TaMo2Si6 (C222), neutral Mo vacancy, 36-atom cell
functional: r²SCAN+SOC
D(E) averaged from about 0.4 eV below to about 0.4 eV above E_F: 0.291 states/eV per atom

Ni₁₄CoPt (Amm2)
functional: DFT-PBEsol
D(E) averaged from about 0.4 eV below to about 0.4 eV above E_F: 1.503 states/eV per atom
DOS spin polarization near E_F: -64.25 %
largest single-site spin moment (m_max): 1.736 μB